compound & space group & case & functional & result \\
\hline
Ag3Bi4O12 & Im-3 & - & r2SCAN & hull distance 35 meV atom⁻¹; crystal binding energy relative to isolated atoms 3.44 eV/atom; electronic DOS g(E_F) 0.24 per eV per atom; γ_bare 10.8 mJ/(mol K²); volumetric mass density 8.08 g cm⁻³; ΔH_f (incl. SOC) -0.608 eV/atom \\
Nb2PdSn & P21/m & - & r2SCAN & hull distance 41 meV atom⁻¹; crystal binding energy relative to isolated atoms 5.35 eV/atom; electronic DOS g(E_F) 0.55 per eV per atom; γ_bare 5.16 mJ/(mol K²); volumetric mass density 9.36 g cm⁻³; ΔH_f (incl. SOC) -0.288 eV/atom \\
BaFeRhP2 & I-4m2 & +0.5% uniaxial strain along [001] & PBEsol+DMFT & γ 5.575 mJ/(mol K²) \\
Pt7Co & I4/mmm & constrained to the Rh7Co lattice & PBEsol+DMFT & γ 81.76 mJ/(mol K²) \\